DFT results

Ta2AsP in Cm / r²SCAN+rVV10 / volume of the unit cell (16 atoms): 262.6 Å³
GaAg2Ca3 in P4/mmm, No. 123 / DFT-LDA / volume of the unit cell (6 atoms): 137.2 Å³